First-principles data

CaAg₂Ga in Pnma / r2SCAN meta-GGA / net moment per formula unit 0.00 μB
SrAlSnH in P3m1 / r²SCAN+rVV10 / net moment per formula unit 0.00 μB
CuF₃ in R-3c / r2SCAN meta-GGA / net moment per formula unit 0.00 μB
LiNi₂Ga₃O₈ in Cm / r2SCAN meta-GGA (remark: another spin order may be lower) / net moment per formula unit 2.00 μB
Ca₃Al₂As₂P₂ in C2/c / r2SCAN meta-GGA / net moment per formula unit 0.00 μB
AgHf₂O₃(BO₃) in P2₁/m / r2SCAN meta-GGA / net moment per formula unit 0.00 μB
Al3RhO6 in R3 / r²SCAN+rVV10 / net moment per formula unit 0.00 μB
Mo₄O₁₁ in Cc / r²SCAN+U / net moment per formula unit 0.50 μB
GdRh₂Si₂ in I4/mmm / HSE06+D3 (remark: in its own antiferromagnetic order) / net moment per formula unit 0.00 μB
MgNbN2 in R-3m / r2SCAN meta-GGA / net moment per formula unit 0.00 μB
Co₅Zn₃Ge₂ in Cmcm / GGA-PBE (remark: another spin order may be lower) / net moment per formula unit 4.29 μB
UZrB24 in R-3m / r2SCAN meta-GGA / net moment per formula unit 0.00 μB
V₅Al₂C₃ in R-3m / r2SCAN meta-GGA / net moment per formula unit 0.00 μB
MgTaCo₂ in Fm-3m / r2SCAN meta-GGA (remark: other calculations of this phase find no net moment) / net moment per formula unit 1.01 μB
Cu₂HfSe₃ in C2/m / r2SCAN meta-GGA / net moment per formula unit 0.00 μB
AlPBr4Cl4 in P-43m / r²SCAN+D4 / net moment per formula unit 0.00 μB